When TaTi2S6 (C2/m, No. 12) is calculated with r2SCAN+rVV10, the average distance from the Ti site to its 6 nearest neighbors is 2.430 angstrom.
We ran r2SCAN on Na2KRbI4 (P2/m, No. 10) and found that its r2SCAN band gap without spin-orbit coupling is 4.46 eV.
We ran HSE06 on TaNbAsP (Cm) (+4.5% shear strain between [100] and [010]) and found that its calculated energy gap is 0.00 eV.
We ran r2SCAN+U on FeSr2SbO6 (P-1, No. 2) and found that its electron effective mass at 8° from the b axis is 1.8 m_e, its me* at 8° from c is 1.9 m_e and its electron effective mass at 3° from the normal to the bc plane is 5.1 m_e.
When Bi2Te2Se (Cm) is calculated with r2SCAN+D3(BJ), the density is 7.529 g/cc, the mean nearest-neighbor separation is 3.007 angstrom, the a-axis lattice constant is 20.87 angstrom, the lattice parameter b is 4.306 angstrom, the cell parameter along the c axis is 7.436 angstrom and the β angle of the conventional unit cell is 96.73 deg. In the lab, Bi2Te2Se (kawazulite, R-3m) shows a density of 7.5 g/cm³.
We ran r2SCAN+rVV10 on PtAs2(100) with a tetragonal PbTiO3(210) overlayer and found that its shortest distance across the interface is 1.82 angstrom and its potential step due to the interface dipole is -1.01 eV.
When PaLiF6 (R-3, No. 148) is calculated with r2SCAN, the mean Bader basin volume V_Bader of Li is 2.9 Å^3, the mean Bader basin volume V_Bader of Pa is 15.7 Å^3 and the mean Bader basin volume V_Bader of F is 15.7 Å^3.
We ran r2SCAN+DMFT at 600 K with a fixed double counting, paramagnetic on Mn4NaN4 (I4/m, No. 87) (double counting: fixed, bands: r2scan, kelvin: 600) and found that its energy gap from paramagnetic DMFT is 0.0 eV, its largest long-lived local moment of the paramagnet along a single axis from dynamical mean-field theory is 1.49 μB and its max. local √⟨m_z²⟩ (DMFT) is 2.49 μB.
We ran LDA on a neutral In monovacancy (site 5 of 5) in Sn3GaIn12 (P4/mmm, No. 123) (32-atom cell, μi = μi(pure element)) (remark: doubtful: it includes the strain energy of another functional's geometry) and found that its E_form is 0.45 eV.
We ran r2SCAN+U on Na5EuNbP4 (Cc) and found that its Curie-Weiss temperature θCW is -7.8 K.
We ran PBEsol on InCsSe2 (I-4m2, No. 119) (keeping the CsInTe2 lattice) and found that its frequency of the lowest Γ-point optical mode (negative values denote imaginary frequencies) is 25.44 cm⁻¹.
We ran r2SCAN+rVV10 on ordered Ga0.75Al0.25Se (P63mc, No. 186) (300 K) and found that its lattice thermal conductivity κL is 17 W m-1 K-1, its lattice thermal conductivity κ_pure of isotopically pure material is 19 W m-1 K-1, its κ_lat (grain size 100 nm) is 8.4 W m-1 K-1, its lattice component of thermal diffusivity is 11 mm²/s, its CV is 1.56 MJ/(m³ K) and its heat-capacity-weighted anharmonic linewidth-to-frequency ratio in percent is 0.68.